First-principles data

We ran r2SCAN+rVV10 on a-Si<sub>0.64</sub>C<sub>0.17</sub>N<sub>0.11</sub>O<sub>0.08</sub> (density 2.235 g/cm³) (remark: a learned potential made the glass; this method failed its lab check; its conductivities tend to be low) and found that its κ<sub>AF</sub>(600 K) is 0.783 W/mK.
When amorphous silicon aluminum calcium oxynitride (Al/(Si+Al+Ca) = 0.38, Ca/(Si+Al+Ca) = 0.21, N/(N+O) = 0.5) is calculated with r2SCAN+rVV10 (remark: a learned potential made the glass; this method failed its lab check; its conductivities tend to be low), the κ<sub>AF</sub>(600 K) is 1.42 W/mK.
When a-Si<sub>0.79</sub>Ti<sub>0.21</sub>O<sub>x</sub> is calculated with r2SCAN+rVV10 (remark: a learned potential made the glass; the cells have voids; this method failed its lab check; its conductivities tend to be low), the κ<sub>AF</sub>(600 K) is 1.06 W/mK.
We ran r2SCAN+rVV10 on a-As<sub>0.41</sub>Ge<sub>0.28</sub>Te<sub>0.24</sub>Se<sub>0.07</sub> (remark: a learned potential made the glass; this method failed its lab check; its conductivities tend to be low) and found that its κ<sub>AF</sub>(600 K) is 0.168 W/mK.
When a-Nb<sub>0.54</sub>Hf<sub>0.46</sub>O<sub>2.27</sub> is calculated with r2SCAN+rVV10 (remark: a learned potential made the glass; this method failed its lab check; its conductivities tend to be low), the κ<sub>AF</sub>(100 K) is 0.364 W/mK, the κ<sub>AF</sub>(150 K) is 0.503 W/mK, the κ<sub>AF</sub>(200 K) is 0.608 W/mK, the κ<sub>AF</sub>(250 K) is 0.685 W/mK, the κ<sub>AF</sub>(400 K) is 0.817 W/mK and the κ<sub>AF</sub>(500 K) is 0.860 W/mK.
When a-La<sub>0.63</sub>Zr<sub>0.16</sub>Hf<sub>0.12</sub>Ti<sub>0.09</sub>O<sub>1.69</sub> is calculated with r2SCAN+rVV10 (remark: a learned potential made the glass; this method failed its lab check; its conductivities tend to be low), the κ<sub>AF</sub>(600 K) is 0.854 W/mK.
When amorphous Hf90Ge5Te5 oxide is calculated with r2SCAN+rVV10 (remark: a learned potential made the glass; this method failed its lab check; its conductivities tend to be low), the κ<sub>AF</sub>(100 K) is 0.395 W/mK, the κ<sub>AF</sub>(150 K) is 0.547 W/mK, the κ<sub>AF</sub>(200 K) is 0.664 W/mK, the κ<sub>AF</sub>(250 K) is 0.751 W/mK, the κ<sub>AF</sub>(400 K) is 0.892 W/mK and the κ<sub>AF</sub>(500 K) is 0.936 W/mK.
When a-Zn<sub>0.69</sub>W<sub>0.19</sub>Sn<sub>0.12</sub>O<sub>1.5</sub> is calculated with r2SCAN+rVV10 (remark: a learned potential made the glass; this method failed its lab check; its conductivities tend to be low), the κ<sub>AF</sub>(600 K) is 0.767 W/mK.